## double perovskite RuDySr2O6
r2SCAN and HSE06 results
highest polar longitudinal optical phonon frequency: 731 cm^-1

## IrPdBaO6 (P312, trigonal)
r2SCAN and HSE06 results
highest polar longitudinal optical phonon frequency: 671 cm^-1

## TaScLa2O7 (Imma, orthorhombic)
DFT-r2SCAN results
highest polar longitudinal optical phonon frequency: 688 cm^-1

## Sr2Fe2OS2F2 (I4/mmm)
r2SCAN and HSE06 results
highest polar longitudinal optical phonon frequency: 544 cm^-1